Calculated properties

Compound, Space group, System, Method, Result
perovskite SrFeO3, -, "u: 5.0, double counting: following, bands: pbesol, kelvin: 600", PBEsol+DMFT at 600 K with U = 5 eV, "minimum of the magnetic-ion character at the VBM and at the CBM (DMFT, 0 if gapless or if the gap is set by a wide band) 0.00 %"
CoPdBe, "I4mm, No. 107", "double counting: fixed, bands: r2scan, kelvin: 600", r²SCAN+DMFT at 600 K with a fixed double counting, "minimum of the magnetic-ion character at the VBM and at the CBM (DMFT, 0 if gapless or if the gap is set by a wide band) 0.00 %"
NiPt2Cd, P4/mmm, "double counting: fixed, kelvin: 600", PBEsol+DMFT at 600 K with a fixed double counting, "minimum of the magnetic-ion character at the VBM and at the CBM (DMFT, 0 if gapless or if the gap is set by a wide band) 0.00 %"
ZrMnB4, Pbam, "double counting: fixed, bands: pbesol, kelvin: 300", PBEsol+DMFT at 300 K with a fixed double counting, "minimum of the magnetic-ion character at the VBM and at the CBM (DMFT, 0 if gapless or if the gap is set by a wide band) 0.00 %"
TiVMn4Al2, "P4/mmm, No. 123", "double counting: fixed, bands: r2scan, kelvin: 600", r²SCAN+DMFT at 600 K with a fixed double counting, "minimum of the magnetic-ion character at the VBM and at the CBM (DMFT, 0 if gapless or if the gap is set by a wide band) 0.00 %"
Co3Sn7, "Im-3m, No. 229", -, PBEsol+DMFT at 600 K with a fixed double counting, "minimum of the magnetic-ion character at the VBM and at the CBM (DMFT, 0 if gapless or if the gap is set by a wide band) 0.00 %"
hexagonal BaCoO3, -, "u: 12.0, double counting: following, kelvin: 600", PBEsol+DMFT at 600 K with U = 12 eV, "minimum of the magnetic-ion character at the VBM and at the CBM (DMFT, 0 if gapless or if the gap is set by a wide band) 0.00 %"
MnAl3, "P42/mnm, No. 136", "double counting: fixed, bands: pbesol, kelvin: 600", PBEsol+DMFT at 600 K with a fixed double counting, "minimum of the magnetic-ion character at the VBM and at the CBM (DMFT, 0 if gapless or if the gap is set by a wide band) 0.00 %; site-averaged persistent magnetic moment μ_Mn in DMFT 0.87 Bohr magnetons"
SrCoN, "P42/mmc, No. 131", "double counting: following, bands: pbesol, kelvin: 600", PBEsol+DMFT at 600 K, "minimum of the magnetic-ion character at the VBM and at the CBM (DMFT, 0 if gapless or if the gap is set by a wide band) 0.00 %"
Mg3Mn2O5, "I4/mmm, No. 139", -, PBEsol+DMFT at 600 K, "minimum of the magnetic-ion character at the VBM and at the CBM (DMFT, 0 if gapless or if the gap is set by a wide band) 0.00 %"
K4BaNb5O15, "C2/m, No. 12", -, PBEsol+DMFT at 600 K, "minimum of the magnetic-ion character at the VBM and at the CBM (DMFT, 0 if gapless or if the gap is set by a wide band) 0.00 %"
Co2B, "I4/mcm, No. 140", -, PBEsol+DMFT at 600 K with a fixed double counting, "minimum of the magnetic-ion character at the VBM and at the CBM (DMFT, 0 if gapless or if the gap is set by a wide band) 0.00 %; site-averaged persistent magnetic moment μ_Co in DMFT 0.46 Bohr magnetons"
LaCoPt4, "P6/mmm, No. 191", "double counting: fixed, kelvin: 600", PBEsol+DMFT at 600 K with a fixed double counting, "minimum of the magnetic-ion character at the VBM and at the CBM (DMFT, 0 if gapless or if the gap is set by a wide band) 0.00 %"
TiTaN, "P3m1, No. 156", "double counting: fixed, bands: r2scan, kelvin: 600", r²SCAN+DMFT at 600 K with a fixed double counting, "minimum of the magnetic-ion character at the VBM and at the CBM (DMFT, 0 if gapless or if the gap is set by a wide band) 0.00 %"
Ti2WCo9, "P-3m1, No. 164", "double counting: fixed, bands: r2scan, kelvin: 600", r²SCAN+DMFT at 600 K with a fixed double counting, "minimum of the magnetic-ion character at the VBM and at the CBM (DMFT, 0 if gapless or if the gap is set by a wide band) 0.00 %"
Y2Cu2O5, "Pnma, No. 62", -, PBEsol+DMFT at 600 K, "minimum of the magnetic-ion character at the VBM and at the CBM (DMFT, 0 if gapless or if the gap is set by a wide band) 44 %"